Computed values

Sr₂Zn₄SnSi₃ (strontium zinc tin silicide) in P4̄m2 was studied in r²SCAN, where its ε2 at 3 eV excluding the intraband (Drude) term equals 24 and its ε2 at 5 eV excluding the intraband (Drude) term equals 6.3.